Computed values

When Sr2CeIrO6 (space group P21/c) is calculated with PBE, the magnetic moment is 0.99 μB/formula unit.